Calculated properties

Within revTPSS, MoZn7 (Fm-3m) is found to have a unit-cell volume (Z = 4) of 447.4 Å³.

AuSb₂F₁₂ (P1̄) was studied in r2SCAN+rVV10, where its unit cell volume equals 208.7 Å³ and its number of atoms in the cell equals 15.

platinum diarsenide (Pa3̄) was studied in DFT-PBE, where its volume of the conventional unit cell equals 222.3 Å³ and its number of formula units Z equals 4.

Within r2SCAN+U+rVV10, Ag2MnTeO6 (Imma) is found to have a cell volume V (Z = 4) of 496.4 Å³.

Within DFT (r2SCAN), Al₅₃ScN₅₄ (R3) is found to have a unit cell volume (hexagonal axes, 324 atoms) of 3392 Å³ and a volume per atom of 10.47 Å³.

Within DFT-PBEsol, SbBN2 (P-4m2) is found to have a unit cell volume of 41.38 Å³ and a number of formula units Z of 1.

tetragonal magnesium orthotitanate was studied in hybrid DFT (HSE06), where its cell volume equals 299.0 Å³ and its number of atoms in the cell equals 28.

WVGe (P4/nmm) was studied in DFT (r2SCAN), where its volume of the conventional unit cell (6 atoms) equals 91.81 Å³ and its volume per atom equals 15.30 Å³.

GaVO4 (Cmcm) was studied in CHGNet 0.3.0 (machine-learned potential), where its conventional cell volume equals 290.9 Å³, its number of atoms in the cell equals 24 and its volume per atom equals 12.12 Å³.

Sb₄S₃Te₃ (Cm) was studied in PBE+D3(BJ), where its unit-cell volume (20 atoms) equals 553.0 Å³ and its volume per atom equals 27.65 Å³.

Ta₂AuCuSe₅ (Cmcm) was studied in r2SCAN+rVV10, where its cell volume equals 834.8 Å³ and its number of atoms in the cell equals 36.

Within rev-vdW-DF2, rock-salt germanium monosulfide (Fm3̄m) is found to have a cell volume of 163.7 Å³ and a number of formula units Z of 4.

Within PET-MAD-S 1.6 (machine-learned potential), rock-salt thorium mononitride (Fm3̄m) is found to have a unit cell volume of 134.6 Å³, a number of atoms in the cell of 8 and a volume per atom of 16.83 Å³.

Within DFT (r2SCAN), Mo₂WSi₆ (C222) is found to have a conventional cell volume (Z = 2) of 239.6 Å³.

Within r2SCAN+rVV10, Sc₃NiI₃ (P2₁/m) is found to have a volume of the unit cell of 387.4 Å³, a number of formula units Z of 2 and a volume per atom of 27.67 Å³.

ScTiLa₂O₆ (P4/mmm) was studied in DFT (LDA), where its volume of the unit cell equals 122.0 Å³ and its number of formula units Z equals 1.

Within r2SCAN+U, FePbO₃ (Pnma) is found to have a cell volume of 238.2 Å³ and a number of formula units Z of 4.

wurtzite beryllium oxide was studied in r2SCAN, at 300 K with vibrations, where its unit cell volume (4 atoms) equals 27.84 Å³.

Within DFT (r2SCAN), BaLaPt2Zn2 (P-3m1) is found to have a volume of the unit cell (Z = 1) of 146.0 Å³.

Within hybrid DFT (HSE06), MnCo5Pt2 (I4/mmm) (remark: doubtful) is found to have a unit-cell volume (Z = 2) of 212.5 Å³.

RbVOBr3Cl (P1) was studied in r2SCAN+rVV10, where its volume of the unit cell (Z = 1) equals 185.5 Å³.

Within DFT-PBEsol, Ru₂GeSi (P2₁/m) is found to have a unit cell volume (8 atoms) of 111.3 Å³.

Ga₂PtLa₂ (C2/m) was studied in DFT (r2SCAN), where its volume of the unit cell equals 502.0 Å³ and its number of formula units Z equals 4.

Pb₈S₃Se₄Te (P4/mmm) was studied in PET-OMat-S (machine-learned potential), where its unit-cell volume equals 474.7 Å³ and its number of atoms in the cell equals 16.

type-I clathrate K₄Si₂₃ was studied in DFT (r2SCAN), where its unit cell volume (54 atoms) equals 1091 Å³.

Within optB88-vdW, BaCaRu2O6 (I-42m) is found to have a volume of the unit cell of 250.5 Å³, a number of atoms in the cell of 20 and a volume per atom of 12.53 Å³.

Sn₂AuPd₂Cu (P3̄m1) was studied in PET-OMat-S (machine-learned potential), where its cell volume equals 105.8 Å³, its number of formula units Z equals 1 and its volume per atom equals 17.63 Å³.

SnHfO₄ (Cmmm) was studied in hybrid DFT (HSE06), where its volume of the conventional unit cell (Z = 2) equals 147.9 Å³.

BaSrSn6 (Fm-3m) was studied in PET-MAD-S 1.6 (machine-learned potential), where its cell volume V (32 atoms) equals 951.2 Å³.

Ta5CN4 (Amm2) was studied in DFT (r2SCAN), where its volume of the conventional unit cell equals 217.8 Å³, its number of formula units Z equals 2 and its volume per atom equals 10.89 Å³.

HfZrPb₂O₆ (P4/mmm) was studied in SevenNet-l3i5 (machine-learned potential), where its cell volume V equals 146.3 Å³ and its number of formula units Z equals 1.

Within DFT (r2SCAN), Sr₃Ca₃As₄Bi₂ (P6̄2m) is found to have a unit cell volume of 379.5 Å³ and a number of formula units Z of 1.